| crystal | space group | system | method | result |
|---|---|---|---|---|
| gadolinium fluoride | Pnma | - | r²SCAN | local magnetic moment on Gd 6.89 Bohr magnetons |
| Ca2CoTeO6 | P21/c | - | r2SCAN+U | net magnetic moment μ 0.00 μ_B/atom |
| intermetallic YScMgRu | P4mm | - | r²SCAN | Im ε_inter at ħω = 3 eV 11; Im ε_inter at ħω = 5 eV 6.9 |
| bismuth copper oxysulfide | C2221 | - | r²SCAN | cell volume per atom 19.2 Å3/atom |
| wurtzite-derived Mg2PN3 | - | ε_[001] = -0.75%, uniaxial | HSE | calculated direct gap Eg,dir 5.839 eV; optical transition energy (median) 11.05 eV; ΔE vs. the undeformed cell 0.178 meV/atom; uniaxial stress (tension positive) -1.234 GPa |
| intermetallic NbCo2Cu | Immm | - | GGA-PBEsol | lattice parameter a 4.074 angstrom; lattice constant b 4.076 angstrom; cell parameter along the c axis 5.794 angstrom; ρ_calc 9.468 g/cm³; ⟨dNN⟩ 2.500 angstrom; average distance d_avg from Nb to the 8 nearest atoms 2.500 angstrom |
| lanthanum scandium sulfide (LaSc2S4) | Cmcm | - | HSE | calculated band gap 0.00 eV |
| Ti2RhZn | Fm-3m | on the lattice of Sc2RhZn | LAK | DOS within ~0.2 eV of EF 1.171 states/eV per atom; Fermi velocity averaged over the Fermi surface 2.275 10⁵ m/s |